Computed values

Ta$_2$HfSi$_6$ (C222) was studied in GGA-PBE, where its unit cell volume (18 atoms) equals 273.3 Å³.